Simulation summary

* monoclinic CuSe2Cl [#14]: r2SCAN+D4 net magnetic moment 0.00 μB/atom